1. Mg3Tm (Pm-3m): PBE+U (remark: other calculations of this phase find no net moment) net moment 1.06 μB per formula unit
2. AgSrSF (P4/nmm): r2SCAN meta-GGA net magnetic moment per formula unit 0.00 μB
3. epsilon-tricopper antimonide: r2SCAN meta-GGA total spin moment 0.00 μB/formula unit
4. BeZnGe2N4 (P-4m2): r2SCANh net moment 0.00 μB/formula unit
5. Sn12Fe4Y3Na (Pm-3n): r2SCAN meta-GGA net magnetic moment 0.00 μB per formula unit
6. Pt4LaCs (P3m1): r2SCAN+rVV10 total magnetic moment 0.00 μB per formula unit
7. Ni2MnRhSe8 (C2/m): r2SCAN meta-GGA (remark: not the ground state) net magnetic moment 2.83 μB/formula unit
8. Tm3Pd4Ge4 (Immm): DFT (PBE) (remark: 4f moments left out) magnetic moment 0.00 μB/formula unit
9. Cu2VTi2Zr3 (C2): HSE06 hybrid DFT (remark: another spin order may be lower) total magnetic moment 1.28 μB/formula unit
10. GaNbTi2 (F-43m): DFT (PBE) net moment 1.7 μB/formula unit
11. CsCrTe2 (R3m): PBEsol+SOC (remark: other calculations of this phase find no net moment) magnetic moment 3.01 μB per formula unit
12. Na4SrP2 (R-3m): LAK magnetic moment 0.00 μB/formula unit
13. Sc2FeMnO6 (Pmn2_1): r2SCAN+U (remark: the magnetic order is undecided) net moment per formula unit 0.33 μB
14. Ga2In3As5 (R3m): r2SCAN+rVV10 magnetic moment 0.00 μB per formula unit
15. C5H8N2BrCl (Cmcm): r2SCAN+D4 magnetic moment per formula unit 0.00 μB
16. holmium monoselenide (I4/mmm): PBEsol+SOC magnetic moment 0.00 μB per formula unit
17. ReFe2 (P6_3/mmc): r2SCAN meta-GGA (remark: another spin order may be lower) total spin moment per formula unit 4.29 μB
18. HgMgTe2 (R3m): r2SCAN+rVV10 magnetic moment 0.00 μB per formula unit
19. AuFeV2 (P4/mmm): DFT (PBEsol) (remark: another spin order may be lower) total magnetic moment 0.70 μB/formula unit
20. Mn2Li5P4 (I-4): r2SCAN meta-GGA magnetic moment 7.00 μB/formula unit
21. Na2VO3 (Cmc21): r2SCAN meta-GGA (remark: the magnetic order is undecided) magnetic moment 1.00 μB/formula unit
22. TlIn3S5 (C2/m): r2SCAN+rVV10 total magnetic moment 0.00 μB/formula unit
23. Cr3Cu2O7 (P2_1/m): r2SCAN meta-GGA (remark: another spin order may be lower) total magnetic moment 6.0 μB/formula unit
24. NiPt2Fe (P4/mmm): r2SCAN-L net magnetic moment 4.86 μB/formula unit
25. K4Li3Tl2Ga3F18 (P-3m1): r2SCAN meta-GGA magnetic moment 0.00 μB per formula unit
26. Sn3Pt2Cs (P-3m1): r2SCAN meta-GGA total spin moment 0.00 μB per formula unit
27. PbGe2I6 (R-3m): r2SCAN+rVV10 total spin moment 0.00 μB per formula unit
28. LaSeCl (P-62m): DFT (PBE) net magnetic moment per formula unit 0.00 μB
29. BiAuSc2O6 (P1): r2SCAN+rVV10 magnetic moment 0.00 μB/formula unit
30. Cu7RhNi4 (P-1): r2SCAN meta-GGA magnetic moment 0.00 μB/formula unit
31. Fe5Si (P2/m): v2-sregTM (remark: another spin order may be lower) magnetic moment per formula unit 8.26 μB
32. TiSc3O6 (Ia-3): r2SCAN meta-GGA (remark: the magnetic order is undecided) total spin moment 1.0 μB/formula unit